Computed values

r2SCAN gives intermetallic Mg3Ag6Zn (P2_1/m) a ρλ along the worst axis of 13.6 ×10⁻¹⁶ Ω m².
HSE06 gives Co8P8Te5Se3 (P1) (biaxial ε∥ = -3%, (001) plane) an atomic volume of 15.1 Å³ per atom.
DD-PBE0 gives Ba2SrLu2O5Te (I4/mmm) a calculated Eg of 3.57 eV.
r2SCAN gives the (10-10) surface of Ti4Co3 (R-3) a surface energy of 2.28 J/m2.
PBEsol predicts that intermetallic Ba2RhPdSn4 (Amm2) (external pressure of 6 GPa) has a density of states within about 0.2 eV of the Fermi energy of 0.416 states/eV per atom.
r2SCAN predicts that scandium hafnium nitride (ScHfN2) (R-3m) has a Bader volume averaged over Sc sites of 8.9 Å3, a Bader volume averaged over Hf sites of 10.8 Å3 and a Bader volume averaged over N sites of 13.1 Å3.
r2SCAN+U+rVV10 predicts that RbMnPuCl6 (P-31c) has an enthalpy of formation of -2.10 eV per atom.
r2SCAN predicts that LiSn(CO3)(PO4) (P2_1/m) has an electron effective mass along b of 0.51 m0, an effective electron mass at 2° to the [10−1] direction of 0.92 m0 and an effective electron mass at 28° to the [101] direction of 1.0 m0.
r2SCAN+rVV10 predicts that RbKGeSeS2 (C2/m) has a zz component of the Se electric-field-gradient tensor in its principal axis system of 40.4 ×10²¹ V/m² and a selenium electric field gradient (EFG) asymmetry parameter of 0.08.
HISS gives a neutral Se vacancy defect in Sc3SeS2 (Immm) (periodic cell with 30 atoms) a density of states within about 0.4 eV of the Fermi energy of 0.443 states/eV per atom.
HISS predicts that aluminum indium niobium oxide (AlInNb2O8) (P2) has an electron band mass of 1.45 m0.
PBEsol gives MnSbO2I (P2_1/m) (cell parameters taken from CdSbO2I) a lowest zone-centre optic mode frequency (negative when imaginary) of 38.32 cm-1.
r2SCAN+rVV10 gives potassium uranium zirconium selenide (K2UZr2Se6) (C2/m) a zz component of the K electric-field-gradient tensor in its principal axis system of -1.63 ×10²¹ V/m², a potassium electric field gradient (EFG) asymmetry parameter of 0.15, a K quadrupolar coupling magnitude of 2.38 MHz, a highest K NQR frequency of 1.19 MHz, a zz component of the Zr electric-field-gradient tensor in its principal axis system of -1.75 ×10²¹ V/m² and a zirconium electric field gradient (EFG) asymmetry parameter of 0.06.
r2SCAN predicts that the Mössbauer hyperfine parameters of 119Sn in intermetallic V4AlSn (P4/mmm) has a Sn isomer shift δ (vs. CaSnO3 or SnO2) of 1.61 mm/s, an electric quadrupole splitting at the tin nucleus of 1.03 mm/s, a zz component of the Sn electric-field-gradient tensor in its principal axis system of -12.4 ×10²¹ V/m² and a tin electric field gradient (EFG) asymmetry parameter of 0.00.
r2SCAN+rVV10 gives nickel iron telluride (NiFeTe) (P-3m1) a magnetization of 0.72 T and a spin polarization P at the Fermi energy of 6 %.
r2SCAN+U predicts that iron orthotitanate (Fe2TiO4) (C2/c) has a B/G of 3.32, a speed of longitudinal sound waves of 6.96 km s⁻¹, a shear wave velocity of 3.23 km s⁻¹, a mean sound velocity vm of 3.63 km s⁻¹, a Debye temp. of 483 K and a minimum lattice thermal conductivity κ_min of 1.5 W m⁻¹ K⁻¹. Experimentally, Fe2TiO4 (spinel, Fd-3m) has a longitudinal speed of sound of 5.68 km/s (polycrystal) and a transverse speed of sound of 2.33 km/s (polycrystal).
r2SCAN gives VSi2C3 (Cm) a ρ of 3.653 g/cc, a mean NN distance of 1.895 Å, an a of 16.30 Å, a cell parameter along the b axis of 3.112 Å, a c of 5.128 Å and a lattice parameter β (conventional cell) of 90.16 °.
r2SCAN predicts that Sc2Nb4Si3C3 (C2/c) has a Bader volume averaged over Sc sites of 10.1 Å3, a Bader volume averaged over Nb sites of 13.2 Å3, a Bader volume averaged over Si sites of 21.0 Å3 and a Bader volume averaged over C sites of 12.5 Å3.
r2SCAN+U gives Na2NiV2O4F6·2H2O (P21/c) an O–H nearest-neighbor distance of 0.97 Å, a V–O nearest-neighbor distance of 1.62 Å, a V–F nearest-neighbor distance of 1.86 Å, a Ni–O nearest-neighbor distance of 2.00 Å and a Na–F nearest-neighbor distance of 2.24 Å.
r2SCAN+rVV10 predicts that LaSbTe (I4/mmm) has a DOS(EF) of 0.20 per eV per atom.
r2SCAN with HSE06 band edges predicts that a substitutional N impurity at the S site in mohite (dicopper tin trisulfide) (4a site (0.37, 0.09, 0.12), most favorable growth conditions for the defect) (remark: further charges may be stable) has a defect formation energy E^f for a mid-gap Fermi level of 2.16 eV.
r2SCAN+U predicts that rubidium zinc plutonium fluoride (Rb2Zn3PuF12) (C2/m) has a zz component of the Rb electric-field-gradient tensor in its principal axis system of 2.37 ×10²¹ V/m², a rubidium electric field gradient (EFG) asymmetry parameter of 0.09, a Rb quadrupolar coupling magnitude of 7.66 MHz and a highest Rb NQR frequency of 3.84 MHz.
r2SCAN+rVV10 predicts that 60.4Al2O3·19.8La2O3·19.8HfO2 glass (remark: a learned potential made the glass) has a mass density of 4.926 g/cc, a tensile modulus of 133.924 GPa, a mean cationic coordination number ⟨CN⟩ of 5.381, a bond length (mean) of 2.066 Å and a formation energy E_f of -3.433 eV per atom.
PET-MAD-S 1.6 (machine-learned potential) predicts that Rb2SeCl4IBr (I4mm) has an enthalpy of formation of -1.23 eV per atom.